Calculated properties

tetragonal LaAg<sub>4</sub>Al<sub>2</sub> intermetallic [No. 139] by rMS-RPBEl -> unit cell volume (14 atoms) 270.0 Å³
K2Cu2Cd(CN)6 [C2/m] by DFT-r2SCAN -> cell volume 622.5 Å³, number of formula units Z 2, volume per atom 18.31 Å³